Computed values

According to r2SCAN-L, Re3N (space group P-6m2) has a volume of the conventional unit cell of 49.54 Å³ and a number of atoms in the cell of 4. At the r²SCAN level, Sc4W2Al3C3 (space group C2/c) shows a volume of the conventional unit cell (48 atoms) of 741.1 Å³. At the r²SCAN level, Co2GaGe (space group P21) shows a volume of the conventional unit cell of 97.04 Å³, a number of atoms in the cell of 8 and a volume per atom of 12.13 Å³. At the r2SCAN+SOC level, Cu2HgPbSSe3 (space group Cm) shows a volume of the conventional unit cell (Z = 2) of 392.7 Å³ and a volume per atom of 24.54 Å³. At the r²SCAN level, Pd7PbAs2 (space group I4/mmm) shows a volume of the conventional unit cell (Z = 2) of 337.0 Å³. At the r²SCAN level, AgNi2InSb (space group P3m1) shows a volume of the conventional unit cell (Z = 1) of 85.01 Å³ and a volume per atom of 17.00 Å³. At the GGA-PBEsol level, KIn2ClBr2 (space group I4/mmm) shows a volume of the conventional unit cell of 398.5 Å³, a number of atoms in the cell of 12 and a volume per atom of 33.21 Å³. According to MACE-MPA-0 (machine-learned potential), MgFe2Pd9 (space group P4/mmm) has a volume of the conventional unit cell (12 atoms) of 181.7 Å³ and a volume per atom of 15.14 Å³. According to r²SCAN, LiCoPdF6 (space group Cmmm) has a volume of the conventional unit cell of 416.2 Å³ and a number of formula units Z of 4. According to GGA-PBEsol, Li5AgV2S6Se2 (space group Cm) has a volume of the conventional unit cell of 830.0 Å³ and a number of formula units Z of 2. At the r²SCAN level, MoPt3Zn2 (space group P4/mmm) shows a volume of the conventional unit cell of 87.08 Å³ and a number of formula units Z of 1. At the LDA level, SnSSe (space group P63mc) shows a volume of the conventional unit cell of 137.8 Å³ and a number of formula units Z of 2.